Simulation summary

formula & functional & remark & static dielectric constant \\
\hline
amorphous Se-Ge-Sn-Te (21 at.% Ge, 9 at.% Sn and 5 at.% Te, balance Se) & r²SCAN & a learned potential made the glass & 11.379 \\
amorphous (Hf0.7Ti0.3)O2 & r²SCAN & a learned potential made the glass & 20.457 \\
amorphous Al64Zr27Si9 oxide & r²SCAN & a learned potential made the glass & 11.901 \\
amorphous Te-Ge-Si-S (30 at.% Ge, 11 at.% Si and 8 at.% S, balance Te) & r²SCAN & a learned potential made the glass & 18.982 \\